Simulation summary

HSE predicts that Pt on Si's site next to Sn on Si's site in diamond cubic Si (Fd-3m) (remark: another spin is within 0.1 eV) has a net magnetic moment of the defect with charge 0 of 0 μB. HSE predicts that Sn on Hf's site next to interstitial O in monoclinic HfO2 (P21/c) (remark: the host may rearrange around Sn_Hf–O_i(-4)) has a net magnetic moment of the defect with charge -4 of 0 μB. HSE predicts that a boron–silicon defect pair (B_Ga–Si_Ga) in wurtzite gallium nitride (P63mc) has a net magnetic moment of the defect with charge +1 of 0 μB. HSE gives a magnesium–fluorine defect pair (Mg_Si–F_i) in 4H-silicon carbide a net magnetic moment of the defect with charge 0 of 1 μB, a net magnetic moment of the defect with charge -1 of 0 μB and a net magnetic moment of the defect with charge -3 of 0 μB.